Simulation summary

1. LaAuSb [P63/mmc, #194], conduction electrons: r2SCAN+SOC (remark: The undoped crystal's own electrons and holes change the coefficient by 10 μV/K or more up to 10²⁰ per cm³ at 300 K, up to 10²⁰ at 600 K and up to 10²⁰ at 900 K, and the second set's often at heavier doping and lower temperature too. Those values, of which some even have their sign reversed, hang on the overlap, and on giving electrons and holes the same relaxation time. r2SCAN can close a real gap) absolute Seebeck coefficient S(T = 600 K) at doping level N = 1e+20 cm⁻³ -38 μV K⁻¹, absolute Seebeck coefficient S(T = 600 K) at doping level N = 1e+21 cm⁻³ -63 μV K⁻¹
2. InMoO4F [C2/m, #12], conduction electrons: r2SCAN+SOC absolute Seebeck coefficient S(T = 600 K) at doping level N = 1e+18 cm⁻³ -752 μV K⁻¹, absolute Seebeck coefficient S(T = 600 K) at doping level N = 1e+19 cm⁻³ -554 μV K⁻¹, absolute Seebeck coefficient S(T = 600 K) at doping level N = 1e+20 cm⁻³ -355 μV K⁻¹, absolute Seebeck coefficient S(T = 600 K) at doping level N = 1e+21 cm⁻³ -158 μV K⁻¹
3. Mg2CoH5 [P4/nmm, #129], conduction electrons: HSE06+SOC absolute Seebeck coefficient S(T = 600 K) at doping level N = 1e+18 cm⁻³ -608 μV K⁻¹, absolute Seebeck coefficient S(T = 600 K) at doping level N = 1e+19 cm⁻³ -410 μV K⁻¹, absolute Seebeck coefficient S(T = 600 K) at doping level N = 1e+20 cm⁻³ -219 μV K⁻¹, absolute Seebeck coefficient S(T = 600 K) at doping level N = 1e+21 cm⁻³ -74 μV K⁻¹
4. C12H12F4O8Zn [P-1, #2], valence-band holes: r2SCAN+SOC (remark: The holes are so heavy that they may hop rather than move in bands, which the calculation assumes) absolute Seebeck coefficient S(T = 600 K) at doping level N = 1e+18 cm⁻³ 759 μV K⁻¹, absolute Seebeck coefficient S(T = 600 K) at doping level N = 1e+19 cm⁻³ 561 μV K⁻¹, absolute Seebeck coefficient S(T = 600 K) at doping level N = 1e+20 cm⁻³ 362 μV K⁻¹, absolute Seebeck coefficient S(T = 600 K) at doping level N = 1e+21 cm⁻³ 158 μV K⁻¹
5. Au3GeP7 [P21/m, #11], valence-band holes: r2SCAN+SOC (remark: The undoped crystal's own electrons and holes change the coefficient by 10 μV/K or more up to 10²⁰ per cm³ at 300 K, up to 10²¹ at 600 K and up to 10²¹ at 900 K, and the second set's often at heavier doping and lower temperature too. Those values hang on the overlap, and on giving electrons and holes the same relaxation time. r2SCAN can close a real gap. HSE06 gives these bands no gap) absolute Seebeck coefficient S(T = 600 K) at doping level N = 1e+18 cm⁻³ 9 μV K⁻¹, absolute Seebeck coefficient S(T = 600 K) at doping level N = 1e+19 cm⁻³ 10 μV K⁻¹, absolute Seebeck coefficient S(T = 600 K) at doping level N = 1e+20 cm⁻³ 19 μV K⁻¹, absolute Seebeck coefficient S(T = 600 K) at doping level N = 1e+21 cm⁻³ 44 μV K⁻¹
6. Al10Si2O19 [Pm, #6], valence-band holes: r2SCAN+SOC (remark: The holes are so heavy that they may hop rather than move in bands, which the calculation assumes) absolute Seebeck coefficient S(T = 600 K) at doping level N = 1e+18 cm⁻³ 797 μV K⁻¹, absolute Seebeck coefficient S(T = 600 K) at doping level N = 1e+19 cm⁻³ 599 μV K⁻¹, absolute Seebeck coefficient S(T = 600 K) at doping level N = 1e+20 cm⁻³ 399 μV K⁻¹, absolute Seebeck coefficient S(T = 600 K) at doping level N = 1e+21 cm⁻³ 191 μV K⁻¹
7. ordered Hf0.5Ti0.5O2 [Cmmm, #65], valence-band holes: r2SCAN+SOC absolute Seebeck coefficient S(T = 600 K) at doping level N = 1e+18 cm⁻³ 672 μV K⁻¹, absolute Seebeck coefficient S(T = 600 K) at doping level N = 1e+19 cm⁻³ 474 μV K⁻¹, absolute Seebeck coefficient S(T = 600 K) at doping level N = 1e+20 cm⁻³ 278 μV K⁻¹, absolute Seebeck coefficient S(T = 600 K) at doping level N = 1e+21 cm⁻³ 109 μV K⁻¹
8. Y2SiO4Se [Pbcm, #57], conduction electrons: r2SCAN+SOC absolute Seebeck coefficient S(T = 600 K) at doping level N = 1e+18 cm⁻³ -705 μV K⁻¹, absolute Seebeck coefficient S(T = 600 K) at doping level N = 1e+19 cm⁻³ -507 μV K⁻¹, absolute Seebeck coefficient S(T = 600 K) at doping level N = 1e+20 cm⁻³ -312 μV K⁻¹, absolute Seebeck coefficient S(T = 600 K) at doping level N = 1e+21 cm⁻³ -136 μV K⁻¹
9. CsAu3S2 [P-3m1, #164], conduction electrons: HSE06+SOC absolute Seebeck coefficient S(T = 600 K) at doping level N = 1e+18 cm⁻³ -584 μV K⁻¹, absolute Seebeck coefficient S(T = 600 K) at doping level N = 1e+19 cm⁻³ -390 μV K⁻¹, absolute Seebeck coefficient S(T = 600 K) at doping level N = 1e+20 cm⁻³ -218 μV K⁻¹, absolute Seebeck coefficient S(T = 600 K) at doping level N = 1e+21 cm⁻³ -96 μV K⁻¹
10. X2-Lu2SiO5 [C2/c], electrons: HSE06+SOC absolute Seebeck coefficient S(T = 600 K) at doping level N = 1e+18 cm⁻³ -483 μV K⁻¹, absolute Seebeck coefficient S(T = 600 K) at doping level N = 1e+19 cm⁻³ -288 μV K⁻¹, absolute Seebeck coefficient S(T = 600 K) at doping level N = 1e+20 cm⁻³ -117 μV K⁻¹
11. SrMg(SO4)2 [R-3, #148], valence-band holes: r2SCAN+SOC (remark: The holes are so heavy that they may hop rather than move in bands, which the calculation assumes) absolute Seebeck coefficient S(T = 600 K) at doping level N = 1e+18 cm⁻³ 889 μV K⁻¹, absolute Seebeck coefficient S(T = 600 K) at doping level N = 1e+19 cm⁻³ 691 μV K⁻¹, absolute Seebeck coefficient S(T = 600 K) at doping level N = 1e+20 cm⁻³ 493 μV K⁻¹, absolute Seebeck coefficient S(T = 600 K) at doping level N = 1e+21 cm⁻³ 296 μV K⁻¹
12. AgBO2 [Cc, #9], conduction electrons: r2SCAN+SOC absolute Seebeck coefficient S(T = 600 K) at doping level N = 1e+18 cm⁻³ -568 μV K⁻¹, absolute Seebeck coefficient S(T = 600 K) at doping level N = 1e+19 cm⁻³ -371 μV K⁻¹, absolute Seebeck coefficient S(T = 600 K) at doping level N = 1e+20 cm⁻³ -183 μV K⁻¹, absolute Seebeck coefficient S(T = 600 K) at doping level N = 1e+21 cm⁻³ -53 μV K⁻¹
13. Ba2PtHfO6 [Fm-3m, #225], valence-band holes: HSE06+SOC absolute Seebeck coefficient S(T = 600 K) at doping level N = 1e+18 cm⁻³ 778 μV K⁻¹, absolute Seebeck coefficient S(T = 600 K) at doping level N = 1e+19 cm⁻³ 580 μV K⁻¹, absolute Seebeck coefficient S(T = 600 K) at doping level N = 1e+20 cm⁻³ 382 μV K⁻¹, absolute Seebeck coefficient S(T = 600 K) at doping level N = 1e+21 cm⁻³ 189 μV K⁻¹
14. LiSr3TaO6 [R-3c, #167], valence-band holes: HSE06+SOC absolute Seebeck coefficient S(T = 600 K) at doping level N = 1e+18 cm⁻³ 799 μV K⁻¹, absolute Seebeck coefficient S(T = 600 K) at doping level N = 1e+19 cm⁻³ 601 μV K⁻¹, absolute Seebeck coefficient S(T = 600 K) at doping level N = 1e+20 cm⁻³ 403 μV K⁻¹, absolute Seebeck coefficient S(T = 600 K) at doping level N = 1e+21 cm⁻³ 209 μV K⁻¹
15. β-PbO [Pbcm, #57], conduction electrons: r2SCAN+SOC absolute Seebeck coefficient S(T = 600 K) at doping level N = 1e+18 cm⁻³ -582 μV K⁻¹, absolute Seebeck coefficient S(T = 600 K) at doping level N = 1e+19 cm⁻³ -385 μV K⁻¹, absolute Seebeck coefficient S(T = 600 K) at doping level N = 1e+20 cm⁻³ -196 μV K⁻¹, absolute Seebeck coefficient S(T = 600 K) at doping level N = 1e+21 cm⁻³ -55 μV K⁻¹
16. KSnSb [P63mc, #186], conduction electrons: HSE06+SOC absolute Seebeck coefficient S(T = 600 K) at doping level N = 1e+18 cm⁻³ -576 μV K⁻¹, absolute Seebeck coefficient S(T = 600 K) at doping level N = 1e+19 cm⁻³ -386 μV K⁻¹, absolute Seebeck coefficient S(T = 600 K) at doping level N = 1e+20 cm⁻³ -198 μV K⁻¹, absolute Seebeck coefficient S(T = 600 K) at doping level N = 1e+21 cm⁻³ -65 μV K⁻¹